Cl6 Na1 Rb2 Zr1 (space group #225); r2SCAN+rVV10; unit cell volume: 1120 Å³; number of atoms in the cell: 40
Cu4 In2 La1 (space group #139); DFT-r2SCAN; unit cell volume (14 atoms): 249.1 Å³; volume per atom: 17.79 Å³
ThSi2-type yttrium disilicide; PET-OMat-S (machine-learned potential); unit cell volume: 231.4 Å³; number of atoms in the cell: 12
Mo1 Ti5 (space group #123); DFT-r2SCAN; unit cell volume: 101.3 Å³; number of formula units Z: 1
Ag2 Cu1 P1 S4 (space group #39); DFT-r2SCAN; unit cell volume (32 atoms): 635.9 Å³
Hf1 Se4 Te1 (space group #12); PET-MAD-S 1.6+D3(BJ) (machine-learned potential); unit cell volume (Z = 2): 319.4 Å³
Be4Sn4P6BiSb (space group P1); DFT-r2SCAN; unit cell volume (16 atoms): 351.3 Å³
C6H5BF2O2 (space group #14); r2SCAN+rVV10; unit cell volume: 611.2 Å³; number of atoms in the cell: 64; volume per atom: 9.550 Å³
Al2 N6 Sc3 Y1 (space group #164); PET-OMAD-S (machine-learned potential); unit cell volume: 128.4 Å³; number of formula units Z: 1
F6 Mn1 Pt1 (space group #148); DFT-HSE06; unit cell volume (hexagonal axes): 342.8 Å³; number of atoms in the cell: 24; volume per atom: 14.28 Å³
S2 Se2 Sn1 Zn3 (space group #35); MACE-MPA-0 (machine-learned potential); unit cell volume (16 atoms): 386.2 Å³
Pt2Sn3 (space group R-3c); DFT-PBEsol; unit cell volume (hexagonal axes): 677.3 Å³; number of atoms in the cell: 30
Ca2 Ge1 Se4 (space group #40); DFT-PBEsol; unit cell volume: 715.5 Å³; number of atoms in the cell: 28
Zn6ScTi2O4N5 (space group Cmc21); DFT-HSE06; unit cell volume (Z = 4): 879.8 Å³
I1 N1 Zn2 (space group #122); DFT-r2SCAN; unit cell volume (Z = 4): 313.4 Å³
O5 Si1 Zn3 (space group #129); rigid-ion Morse (force field); unit cell volume (18 atoms): 186.7 Å³